{"compound": "Cd2PtSSe2", "space_group": "P-3m1", "method": "GGA-PBEsol", "unit cell volume (6 atoms) [Å³]": 120.5, "volume per atom [Å³]": 20.09}
{"compound": "Ni12AlAs3", "space_group": "P4/mmm", "method": "SevenNet-0 (machine-learned potential)", "cell volume V [Å³]": 182.3, "number of formula units Z": 1}